DFT results

| Compound | Space group | Method | Result |
|---|---|---|---|
| Ba2N2Cl | #15 | PET-OMat-S (machine-learned potential) | bulk modulus B_0 34 GPa |
| C8H5NiS3Se2 | #4 | r²SCAN+rVV10 shifted to the HSE06 gap | RI (long-wavelength limit) 2.37; electronic contribution to the dielectric constant 5.63; RI at 589 nm 3.43; zero-frequency electronic birefringence Δn(0) 0.956; double refraction for 589 nm light 2.932; lowest photon energy with direct absorption coefficient α_dir ≥ 1 μm⁻¹ 1.45 eV |